Calculations on Pb3Te4 in No. 166 with LDA yield a frequency of the lowest Γ-point optical mode (negative values denote imaginary frequencies) of 17.46 cm⁻¹.
With LDA, we obtain for NaIrS2 in No. 166 a frequency of the lowest Γ-point optical mode (negative values denote imaginary frequencies) of 133.2 cm⁻¹.
Calculations on Cs2LiTlCl6 in No. 225 with r2SCAN+D3(BJ)-ATM yield a frequency of the lowest Γ-point optical mode (negative values denote imaginary frequencies) of 51.79 cm⁻¹, a ⟨ε∞⟩ of 3.227, a direction-averaged n(0) of 1.796 and a linear birefringence (e-ray index minus o-ray index) of 0.000.
Calculations on ordered AlP0.2As0.2Sb0.6 in No. 44 with r²SCAN yield a frequency of the lowest Γ-point optical mode (negative values denote imaginary frequencies) of 58.06 cm⁻¹, a lattice thermal conductivity at room temperature, averaged over x, y and z of 27.54 W/(m K) and a mean κ_lat of the monoisotopic crystal at room temperature of 27.99 W/(m K).
With rVV10, we obtain for 1T-SiTe2 a frequency of the lowest Γ-point optical mode (negative values denote imaginary frequencies) of 77.14 cm⁻¹.
With r²SCAN, we obtain for InRhPdZn in F-43m a frequency of the lowest Γ-point optical mode (negative values denote imaginary frequencies) of 137.5 cm⁻¹.
Calculations on Nb4Mn in I4/m with GGA-PBEsol yield a frequency of the lowest Γ-point optical mode (negative values denote imaginary frequencies) of 155.9 cm⁻¹.
Calculations on Rb5CuSbAs in No. 160 with GGA-PBEsol yield a frequency of the lowest Γ-point optical mode (negative values denote imaginary frequencies) of 36.80 cm⁻¹.
With PET-OMAD-S (machine-learned potential), we obtain for SrCa3Cu in Pm-3m a frequency of the lowest Γ-point optical mode (negative values denote imaginary frequencies) of 40.89 cm⁻¹.
With r²SCAN, we obtain for SiC in No. 12 (-3.6% uniaxial strain along [100]) a frequency of the lowest Γ-point optical mode (negative values denote imaginary frequencies) of 223.5 cm⁻¹.
With rVV10, we obtain for Zr3S5Te in P3m1 (+3% uniaxial strain along [11-20], other dimensions held) a frequency of the lowest Γ-point optical mode (negative values denote imaginary frequencies) of 19.95 cm⁻¹.
Calculations on trigonal Se in P3121 (+0.75% uniaxial strain along [1-100]) with optB88-vdW (remark: doubtful: it relaxed to a cell whose proportions differ from the given one's by over 8%) yield a frequency of the lowest Γ-point optical mode (negative values denote imaginary frequencies) of 114.1 cm⁻¹.